First-principles data

At the SevenNet-l3i5 (machine-learned potential) level, K2WCl6 (space group Fm-3m) shows a unit cell volume (Z = 4) of 1021 Å³.
According to PET-OMat-S (machine-learned potential), rhombohedral AgBPd2 (space group No. 160) has a unit cell volume (hexagonal axes, 12 atoms) of 173.2 Å³.
At the SevenNet-0 (machine-learned potential) level, Mn9Cd3CN2 (space group P-3m1) shows a unit cell volume of 194.6 Å³ and a number of formula units Z of 1.
At the DFT (r2SCAN) level, triclinic BO8Si3Tl (space group No. 2) shows a unit cell volume (Z = 2) of 332.8 Å³.
At the DFT (r2SCAN) level, YbNi2 (space group Fd-3m) shows a unit cell volume of 350.6 Å³ and a number of atoms in the cell of 24.
According to hybrid DFT (HSE06), W2CoNi (space group Pmm2) has a unit cell volume (4 atoms) of 51.16 Å³ and a volume per atom of 12.79 Å³.
At the DFT (PBEsol) level, tetragonal Co6LuScTi4 (space group No. 139) shows a unit cell volume of 326.8 Å³ and a number of formula units Z of 2.
At the PET-OMat-S (machine-learned potential) level, tetragonal C2Re5ScSn2 (space group No. 139) shows a unit cell volume of 296.6 Å³ and a number of formula units Z of 2.
At the EAM (force field) level, trigonal Al6Au3Co (space group No. 156) shows a unit cell volume (Z = 1) of 181.9 Å³ and a volume per atom of 18.19 Å³.
At the PET-OMat-S (machine-learned potential) level, AgHg2GaSe3S (space group Cm) shows a unit cell volume of 435.9 Å³, a number of atoms in the cell of 16 and a volume per atom of 27.25 Å³.
According to DFT (r2SCAN), cubic ordered Sc0.25Al0.75N (space group No. 221) has a unit cell volume (8 atoms) of 73.57 Å³.
At the DFT (r2SCAN) level, antiperovskite Fe3SnN (space group Pm-3m) shows a unit cell volume (5 atoms) of 59.95 Å³ and a volume per atom of 11.99 Å³.
According to hybrid DFT (HSE06), cubic ordered Ba0.5Sr0.5 (space group No. 221) has a unit cell volume (2 atoms) of 124.1 Å³.
According to DFT (r2SCAN), tetragonal Ba2PbPd2 (space group No. 127) has a unit cell volume (10 atoms) of 289.2 Å³.
At the DFT (r2SCAN) level, monoclinic Bi2O8PbRu (space group No. 10) shows a unit cell volume of 173.0 Å³ and a number of atoms in the cell of 12.
According to PET-OMAD-S (machine-learned potential), tetragonal AuLiSe (space group No. 123) has a unit cell volume (Z = 1) of 65.30 Å³.
According to DFT (PBEsol), LaScOS2 (space group P4/nmm) has a unit cell volume (10 atoms) of 196.1 Å³.
At the PET-OMAD-S (machine-learned potential) level, hexagonal BeKP (space group No. 194) shows a unit cell volume of 121.7 Å³ and a number of formula units Z of 2.
According to DFT (PBE), zincblende MgTe has a unit cell volume (8 atoms) of 275.8 Å³.
At the DFT (PBEsol) level, Sc2SnS (space group R-3m) shows a unit cell volume (hexagonal axes) of 240.4 Å³, a number of formula units Z of 3 and a volume per atom of 20.03 Å³.
At the DFT (r2SCAN) level, trigonal Be3Hg2S6Zn (space group No. 156) shows a unit cell volume (Z = 1) of 224.5 Å³.
At the DFT (r2SCAN) level, Hf3TiO8 (space group P4/mmm) shows a unit cell volume of 125.0 Å³ and a number of formula units Z of 1.
According to DFT (r2SCAN), hexagonal O2SSc2 (space group No. 194) has a unit cell volume of 135.2 Å³, a number of formula units Z of 2 and a volume per atom of 13.52 Å³.
At the PET-OMat-S+D3(BJ) (machine-learned potential) level, orthorhombic HfO4Si (space group No. 65) shows a unit cell volume of 122.3 Å³ and a number of atoms in the cell of 12.